Calculated properties

Formula & Symmetry & Case & Method & Remark & Change of the net moment by a vacancy [μB] \\
\hline
hafnium indium carbide MAX phase & P6$_3$/mmc, #194 & neutral missing C atom (v$_{\mathrm{C}}$) & r²SCAN & - & 0.00 \\
Li$_2$Hg$_3$Cd$_6$SnTe$_4$Se$_8$ & P$\bar{4}$, #81 & neutral missing Cd atom (v$_{\mathrm{Cd}}$) & r2SCAN+rVV10 & - & 0.00 \\
Ag$_2$HgGeSe$_2$S$_2$ & C2, #5 & neutral missing Se atom (v$_{\mathrm{Se}}$) & r2SCAN+rVV10 & - & 0.00 \\
Mg2RuF6 & P42/mnm, tetragonal & neutral V_Ru center & r²SCAN & unsure & 0.00 \\
AlMoO$_4$ & Cmmm, #65 & neutral missing Mo atom (v$_{\mathrm{Mo}}$) & r2SCAN+U & - & 2 \\
Si2P2H7 & P-1 & neutral Si vacancy & r²SCAN & - & 0.00 \\
SiAs$_4$Se$_8$ & P$\bar{1}$, #2 & neutral missing Se atom (v$_{\mathrm{Se}}$) & r2SCAN+rVV10 & - & 0.00 \\
Cs$_4$MnF$_6$ & R$\bar{3}$c, #167 & neutral missing Mn atom (v$_{\mathrm{Mn}}$) & r2SCAN+U & - & -7 \\
beta-lithium orthovanadate & - & neutral missing O atom (Va$_{\mathrm{O}}$) & r²SCAN & - & 0.00 \\
ordered Ga$_{0.75}$Al$_{0.25}$P & I$\bar{4}$2m, #121 & neutral missing Al atom (v$_{\mathrm{Al}}$) & r²SCAN & - & 3 \\
Ag$_2$PbSeS$_2$ & Cmc2$_1$, #36 & neutral missing Ag atom (v$_{\mathrm{Ag}}$) & r2SCAN+rVV10 & - & 0.00 \\
ordered W$_{0.5}$Mo$_{0.5}$S$_2$ & Pm, #6 & neutral missing S atom (v$_{\mathrm{S}}$) & HSE06+D3 & - & 0.00 \\
K$_{24}$Ir$_8$O$_{33}$ & Fmm2, #42 & neutral missing O atom (v$_{\mathrm{O}}$) & r²SCAN & - & 0.00 \\